Computed values

Compound & Space group & Method & Remark & Energy of formation [eV per atom] & expt. \\
\hline
Cs3Ag2I & P4/mmm & SCAN & doubtful: it includes the strain energy of another functional's geometry & -0.6 & - \\
BaPt$_3$Ag$_2$ & P6/mmm & r²SCAN & - & -0.5 & - \\
ordered Sn$_{1.5}$Ge$_{0.5}$O$_3$ & R3 & rev-vdW-DF2 & - & -1.6 & - \\
ZrFeAs & I4/mmm & r²SCAN & - & -0.8 & - \\
MoFe$_3$Pt$_{12}$ & P4/mmm & r²SCAN & - & -0.3 & - \\
Ga$_2$AlSbAs$_2$ & C222 & r²SCAN & - & 0.0 & - \\
rock-salt GeSe & Fm-3m & r²SCAN & - & -0.1 & GeSe (Pnma): formation enthalpy -50.3 kJ/mol (298.15 K) \\
Mg4TiN4 & P-1 & r²SCAN & - & -1.2 & - \\
SrB$_6$ & Pm$\bar{3}$m & PBEsol & - & -0.4 & formation enthalpy -50.4 kcal/mol, or -0.312 eV/atom (298 K) \\
Mg$_2$GeO$_4$ & Imma & LAK & doubtful: it includes the strain energy of another functional's geometry & -2.6 & - \\
BaPtSn & C2/m & r²SCAN & - & -0.9 & - \\
MoB2O6 & C2 & r²SCAN & - & -2.3 & - \\
Cu7Ag & I4/mmm & r²SCAN & - & 0.1 & - \\
Li$_3$NbO$_4$ & C2/m & r²SCAN & - & -2.6 & - \\
Ca2Fe2O5 & Pnma & RPBE & - & -1.9 & formation enthalpy -511.3 kcal/mol (298 K) \\
Hf$_6$ZnSe$_2$ & P$\bar{6}$2m & r²SCAN & - & -0.6 & - \\